clinopyroxene CaCoSi2O6
functional: r2SCAN+U
size of the Co NMR quadrupolar coupling CQ: 104 MHz
frequency of the uppermost Co NQR line: 22.0 MHz
Si-site Vzz: -4.52 ×10²¹ V/m²
silicon electric field gradient (EFG) asymmetry parameter: 0.49

TiGe7O16 (Fmmm), temperature: 300
functional: Boltzmann equation in PET-MAD, on a structure that the potential relaxed and DFT didn't
isotropic average of the lattice thermal conductivity κl at 300 K from MLP-based BTE calculations: 28.56 W/mK
κL along the highest-κL direction (BTE, MLIP, 300 K): 36.76 W/mK
smallest eigenvalue of κ_lat (ML potential, phonon BTE, T = 300 K): 24.06 W/mK
lattice thermal conductivity anisotropy ratio κ_max/κ_min at 300 K (BTE, machine-learned potential): 1.53
directionally averaged lattice thermal conductivity κL of the isotopically pure crystal at 300 K from the phonon BTE with an ML potential: 29.62 W/mK
mean frequency-normalised phonon linewidth at 300 K from MLIP-based Boltzmann transport: 1.10 %